{"compound": "tetragonal Nb3HfN4", "space_group": "I4/mmm", "method": "DFT-r2SCAN", "unit cell volume [Å³]": 175.2, "number of atoms in the cell": 16}